First-principles data

According to DFT-r2SCAN, Ba2HfGeO6 (P4/mmm) has a directionally averaged hole effective mass (harmonic mean) of 1.419 m₀ and a median optical transition energy E_med of 9.831 eV.
According to TASK, BiAs3S2Te4 (R3m) has a directionally averaged hole effective mass (harmonic mean) of 0.242 m₀.
At the DFT (LDA) level, CH2ClI (Pna2_1) shows a directionally averaged hole effective mass (harmonic mean) of 2.919 m₀.